{"compound": "Li4N2(CN2)", "space_group": "P4/mmm", "method": "r2SCAN meta-GGA", "magnetic moment [μB per formula unit]": 0.00}